Calculations on Li2PbP2O7 (R32) with r²SCAN shifted to the HSE06 gap yield an onset of direct absorption at 1 per μm of 6.03 eV, a computed onset above band gap of 0.10 eV, an onset of direct absorption at 10 per μm of 6.28 eV, a direct absorption at 589 nm of 0.00 per μm and an efficiency of an ideal solar cell 0.5 μm thick by direct absorption of 0.0 %.
Calculations on Sr2ScSbO6 (I4/m) with r²SCAN shifted to the HSE06 gap yield an onset of direct absorption at 1 per μm of 6.54 eV, a computed onset above band gap of 0.89 eV, an onset of direct absorption at 10 per μm of 6.70 eV, a direct absorption at 589 nm of 0.00 per μm and an efficiency of an ideal solar cell 0.5 μm thick by direct absorption of 0.0 %.
With r²SCAN shifted to the HSE06 gap, we obtain for rhombohedral RaTi(BO3)2 (R-3m) an onset of direct absorption at 1 per μm of 4.50 eV, a computed onset above band gap of 0.62 eV, an onset of direct absorption at 10 per μm of 4.78 eV, a direct absorption at 589 nm of 0.00 per μm and an efficiency of an ideal solar cell 0.5 μm thick by direct absorption of 0.0 %.
Calculations on orthorhombic LaYZr2O7 (lanthanum yttrium zirconium oxide) (Imma) with r²SCAN shifted to the HSE06 gap yield an onset of direct absorption at 1 per μm of 5.65 eV, a computed onset above band gap of 0.67 eV, an onset of direct absorption at 10 per μm of 6.32 eV, a direct absorption at 589 nm of 0.00 per μm and an efficiency of an ideal solar cell 0.5 μm thick by direct absorption of 0.0 %.
With r²SCAN+U shifted to the HSE06 gap, we obtain for tetragonal Mn3O2F4 (P4_2/mnm) an onset of direct absorption at 1 per μm of 3.13 eV, a computed onset above band gap of 0.00 eV, an onset of direct absorption at 10 per μm of 3.26 eV, a direct absorption at 589 nm of 0.00 per μm and an efficiency of an ideal solar cell 0.5 μm thick by direct absorption of 2.8 %.
With r²SCAN shifted to the HSE06 gap, we obtain for SrMgSF2 (P4mm) an onset of direct absorption at 1 per μm of 4.63 eV, a computed onset above band gap of 0.07 eV, an onset of direct absorption at 10 per μm of 5.31 eV, a direct absorption at 589 nm of 0.00 per μm and an efficiency of an ideal solar cell 0.5 μm thick by direct absorption of 0.0 %.
Calculations on Ba2FeO3Br (P4/nmm) with r²SCAN+U+rVV10 shifted to the HSE06 gap yield an onset of direct absorption at 1 per μm of 3.94 eV, a computed onset above band gap of 0.11 eV, an onset of direct absorption at 10 per μm of 4.04 eV, a direct absorption at 589 nm of 0.00 per μm and an efficiency of an ideal solar cell 0.5 μm thick by direct absorption of 0.1 %.
Calculations on monoclinic Ba2AcPuO6 (barium actinium plutonium oxide) (P2_1/c) with r²SCAN shifted to the HSE06 gap yield an onset of direct absorption at 1 per μm of 4.06 eV, a computed onset above band gap of 0.79 eV, an onset of direct absorption at 10 per μm of 5.02 eV, a direct absorption at 589 nm of 0.00 per μm and an efficiency of an ideal solar cell 0.5 μm thick by direct absorption of 0.3 %.
Calculations on monoclinic SiC3H9Cl (P2_1/m) with r²SCAN+rVV10 shifted to the HSE06 gap yield an onset of direct absorption at 1 per μm of 7.37 eV, a computed onset above band gap of 0.06 eV, an onset of direct absorption at 10 per μm of 8.39 eV, a direct absorption at 589 nm of 0.00 per μm and an efficiency of an ideal solar cell 0.5 μm thick by direct absorption of 0.0 %.
Calculations on triclinic MnCrO3 (manganese chromium oxide) (P-1) with r²SCAN+U shifted to the HSE06 gap yield an onset of direct absorption at 1 per μm of 2.89 eV, a computed onset above band gap of 0.17 eV, an onset of direct absorption at 10 per μm of 2.95 eV, a direct absorption at 589 nm of 0.00 per μm and an efficiency of an ideal solar cell 0.5 μm thick by direct absorption of 5.5 %.
Calculations on triclinic C14H13BrO4 (P-1) with r²SCAN+rVV10 shifted to the HSE06 gap yield an onset of direct absorption at 1 per μm of 4.00 eV, a computed onset above band gap of 0.04 eV, an onset of direct absorption at 10 per μm of 4.03 eV, a direct absorption at 589 nm of 0.00 per μm and an efficiency of an ideal solar cell 0.5 μm thick by direct absorption of 0.0 %.
Calculations on monoclinic C11H19NO8 (P2_1) with r²SCAN+rVV10 shifted to the HSE06 gap yield an onset of direct absorption at 1 per μm of 4.74 eV, a computed onset above band gap of 0.02 eV, an onset of direct absorption at 10 per μm of 4.74 eV, a direct absorption at 589 nm of 0.00 per μm and an efficiency of an ideal solar cell 0.5 μm thick by direct absorption of 0.0 %.